Calculated properties

[PET-OMat-S (machine-learned potential)] Cd2ZnS3 [C2]: cell volume = 575.7 Å³, number of formula units Z = 4
[HSE06 hybrid DFT] Ta2NbC3 [P4/nmm]: cell volume = 132.4 Å³, number of formula units Z = 2